Calculated properties

r2SCAN meta-GGA gives NiAu8 (I4/mmm, no. 139) (uniaxial strain ∥ [100]: -1%) a D(E) averaged from about 0.2 eV below to about 0.2 eV above E_F of 0.364 states/eV per atom, a strain-induced change in total energy of 0.374 meV atom⁻¹ and a stress along the uniaxial loading direction (positive for tension) of -0.588 GPa. HSE06 hybrid DFT predicts that Rb2OsCl5F (I4mm, no. 107) has a calculated VBM–CBM gap of 1.84 eV. PET-OMat-S (machine-learned potential) gives ZrTe (P4/nmm, no. 129) a lowest Γ-point phonon frequency excluding acoustic modes (imaginary reported as negative) of 65.49 cm⁻¹. r2SCAN meta-GGA predicts that Na3Cr2USe6 (C2/m, no. 12) has a magnetization of 0.38 T and a Fermi-level spin polarization of 100 %. r2SCAN meta-GGA gives SrScMg2 (P4/mmm) a Sr 4d PDOS at E_F (states/eV/Sr atom) of 1.02 and a Sc 3d PDOS at E_F (states/eV/Sc atom) of 1.27. r²SCAN+rVV10 gives IrV2Se6 (P-1, no. 2) a DOS(E_F) of 0.27 per eV per atom. r2SCAN meta-GGA predicts that Ti6ZnBi2 (P-62m) (remark: metallic, and in good metals electrons carry most of the heat) has a K/G of 1.98, a longitudinal wave velocity of 4.81 km/s, a transverse sound velocity of 2.64 km/s, a Debye velocity of 2.94 km/s, a θ_D of 329 K and a minimal lattice thermal conductivity (k_min) of 0.79 W/mK. r2SCAN meta-GGA predicts that Fe3GaGe2 (P6/mmm, no. 191) has a net spin moment of 0.00 Bohr magnetons per atom. r2SCAN meta-GGA predicts that In2Ge2O7 (P21/c, no. 14) has a net spin moment of 0.00 Bohr magnetons per atom. r2SCAN meta-GGA gives SrCa2Ge6 (P6/mmm, no. 191) a mean Bader charge on strontium atoms of 1.36 e, a mean Bader charge on calcium atoms of 1.41 e and a mean Bader charge on germanium atoms of -0.70 e. r2SCAN meta-GGA gives Sr2NbMoO6 (P21/c, no. 14) a Weiss temperature θ_W of -606 K. r2SCAN meta-GGA gives PrCrB4 (Pbam, no. 55) an EFG V_zz (Cr) of 2.65 ×10²¹ V/m², an asymmetry parameter of the electric field gradient at Cr of 0.34, a magnitude of the Cr quadrupole coupling constant of 9.61 MHz and a highest Cr NQR frequency of 4.90 MHz. r2SCAN meta-GGA predicts that ScZrAg2 (P4mm, no. 99) has a DOS(E_F) of 0.82 per eV per atom. HSE06 hybrid DFT predicts that Sc(NH3)Cl3 (P-1, no. 2) has a calculated min. direct gap of 5.30 eV and a calculated E_g (with SOC) of 5.28 eV. r²SCAN+rVV10 with HSE06 band edges gives the MoSeTe/PtSTe vdW heterojunction a conduction band discontinuity ΔE_c (positive if higher in MoSeTe) of 0.272 eV. r2SCAN meta-GGA predicts that Mg4PdSn2 (Cmmm) has a reflectivity (450 nm) of 62 %, a reflectivity (550 nm) of 57 %, a reflectivity (633 nm) of 55 % and a reflectivity (650 nm) of 54 %. HSE06 hybrid DFT predicts that a Mg–C defect pair (Mg(Ga)–C(O)) in β-Ga2O3 (C2/m, no. 12) (remark: the host may rearrange around C_O–Mg_Ga(+1)) has a total magnetization for charge state q = +1 of 0 μ_B. r²SCAN with HSE06 band edges gives Cl replacing S in Nd10S19 (P42/n, no. 86) (Wyckoff site 2a, (x, y, z) = (0.25, 0.25, 0.25), atomic chemical potentials minimizing the defect formation energy) a defect formation energy at the valence band maximum (q = +1) of -0.41 eV and a defect formation energy at the valence band maximum (q = 0) of 0.76 eV. r²SCAN+rVV10 predicts that SrRhB (P4/nmm, no. 129) has an exfoliation energy of 61.6 meV/Å², an E_exfol/atom of 154 meV atom⁻¹, a monolayer density of states at the Fermi level of 0.42 per eV per atom, a work function of the layer of 3.17 eV and a layer thickness d (between outermost atomic centres) of 4.98 angstrom. r²SCAN+U gives CaCu(SeO3)2 (C2/c, no. 15) an energy above the hull (EAH) of 4 meV atom⁻¹ and a volumetric mass density of 4.18 g/cm^3. r2SCAN meta-GGA predicts that Ti4CSb (C2/c, no. 15) has a wavelength of the dip in R(λ) of 400 nm and a R_min at the reflectivity dip of 44 %. HSE06 hybrid DFT gives a neutral Sn vacancy defect in In5Sn (R32, no. 155) (cell size N_atoms = 24) (remark: doubtful) a D(E) averaged from about 0.4 eV below to about 0.4 eV above E_F of 0.483 states/eV per atom. r²SCAN+U+rVV10 gives hohmannite (Fe2O(SO4)2·8H2O) an elastic tensor component C11 of 74.0 GPa, an elastic tensor component C12 of 27.7 GPa, an elastic tensor component C13 of 23.4 GPa, an elastic tensor component C22 of 45.4 GPa, an elastic tensor component C23 of 26.5 GPa and an elastic tensor component C33 of 60.2 GPa. r2SCAN meta-GGA predicts that BaAuCu2 (R-3m, no. 166) has a D(E) averaged from about 0.2 eV below to about 0.2 eV above E_F of 0.489 states/eV per atom, a ⟨v_F⟩ of 5.111 10⁵ m/s, a Voigt–Reuss–Hill shear modulus of 16.38 GPa, a polycrystalline Young's modulus (Hill) of 45.02 GPa, a C11 of 119.8 GPa and a C12 of 75.05 GPa.